Simulation summary

Formula; Symmetry; Functional; Unit cell volume [Å³]; Number of atoms in the cell
RuPt; Pmmn, #59; PBEsol; 56.63; 4